At the hybrid DFT (HSE06) level, LN-type zinc metatitanate shows a calculated band gap of 4.6 eV. Experiment gives ZnTiO3 (R-3) a band gap of 3.1 eV.